DFT results

| Formula | Symmetry | Theory | Result |
|---|---|---|---|
| Sc4Sb2O | I4/mmm | r2SCAN | unit-cell volume (Z = 2) 280.3 Å³; volume per atom 20.02 Å³ |
| Rh2As | Fm-3m | MS2 | unit-cell volume (Z = 4) 183.9 Å³ |